Crystal, Space group, Functional, Result
Cs2GeCl5I, I4mm, DFT (PBEsol), unit cell volume 573.9 Å³; number of atoms in the cell 18
Sc2HfN3, P-3m1, DFT (r2SCAN), unit cell volume (Z = 1) 68.58 Å³
In2Ga6AsP3Sb4, Fmm2, hybrid DFT (HSE06), conventional cell volume 1674 Å³; number of formula units Z 4
V2Rh3Pt3, Pm, DFT (r2SCAN), cell volume (8 atoms) 112.2 Å³
NiPt3Ag5, Imm2, EAM (force field), unit cell volume 275.5 Å³; number of formula units Z 2; volume per atom 15.31 Å³
Y6TaNbO14, C2, DFT (r2SCAN), cell volume 585.8 Å³; number of formula units Z 2; volume per atom 13.31 Å³
SiSe2, I-42d, DFT (PBE), conventional cell volume 329.3 Å³; number of formula units Z 4; volume per atom 27.44 Å³
NaOsF6, R-3m, vdW-DF-C09, cell volume V (hexagonal axes) 318.2 Å³; number of atoms in the cell 24
TiMoAu, P4/nmm, SevenNet-0 (machine-learned potential), volume of the conventional unit cell 98.82 Å³; number of atoms in the cell 6; volume per atom 16.47 Å³
TaMoS3Se, Cm, rVV10, cell volume 238.0 Å³; number of formula units Z 2; volume per atom 19.83 Å³
ordered PbS0.5Se0.5, P4/mmm, SevenNet-l3i5 (machine-learned potential), unit cell volume 114.3 Å³; number of atoms in the cell 4; volume per atom 28.57 Å³
SrMgSnSe4, Fdd2, r²SCAN+rVV10, unit cell volume (224 atoms) 6411 Å³
Ti2PtS4Se2, P3m1, rVV10, cell volume V (9 atoms) 186.6 Å³
Ag2GeSbS4, Pmn2_1, DFT (PBEsol), conventional cell volume 335.4 Å³; number of formula units Z 2
Ta6Co6Si, R-3m, DFT (r2SCAN), "volume of the conventional unit cell (hexagonal axes, Z = 3) 556.9 Å³"
Sr2GeO4, P2_1/m, DFT (r2SCAN), cell volume (14 atoms) 220.2 Å³
KMn2F7, Cmmm, PET-OMat-S (machine-learned potential), cell volume V (Z = 2) 291.7 Å³
Pd2Tl2Pb13, I4/m, DFT (r2SCAN), unit cell volume 987.7 Å³; number of atoms in the cell 34
V3Fe4Ga, R-3m, DFT (r2SCAN), "volume of the unit cell (hexagonal axes, 24 atoms) 301.4 Å³"
L10 NiFe, P4/mmm, optPBE-vdW, unit cell volume 22.78 Å³; number of formula units Z 1
Hf5Ga2C3, R-3m, PET-OMAD-S (machine-learned potential), unit cell volume (hexagonal axes) 457.2 Å³; number of formula units Z 3
BaIrAsO6, P312, hybrid DFT (HSE06), volume of the conventional unit cell 129.0 Å³; number of atoms in the cell 9
ScAgCu2F8, I-4, MACE-MPA-0 (machine-learned potential), cell volume V 310.8 Å³; number of atoms in the cell 24
Zr6NiBi2, P-62m, DFT (r2SCAN), volume of the conventional unit cell (Z = 1) 199.5 Å³
La5N4Sb, C2/m, PET-MAD-S 1.6 (machine-learned potential), conventional cell volume 444.0 Å³; number of atoms in the cell 20
TbBi2O4Br, P4/mmm, r²SCAN+D4, cell volume V 138.2 Å³; number of formula units Z 1; volume per atom 17.27 Å³
MgZn, Pm-3m, PET-OMAD-S (machine-learned potential), volume of the conventional unit cell 34.43 Å³; number of formula units Z 1; volume per atom 17.21 Å³
LaIrPd, Imma, r²SCAN+SOC, volume of the unit cell (12 atoms) 232.4 Å³
anatase TiO2, I4_1/amd, DFT (LDA), unit cell volume (12 atoms) 132.9 Å³
Ir2AuZn3, Cmmm, DFT (PBEsol), conventional cell volume 166.7 Å³; number of formula units Z 2; volume per atom 13.89 Å³
B2 BaS, -, vdW-DF-cx, cell volume 55.20 Å³; number of formula units Z 1; volume per atom 27.60 Å³
Cu2ZnSiS3Te, Cm, hybrid DFT (HSE06), unit-cell volume (16 atoms) 323.5 Å³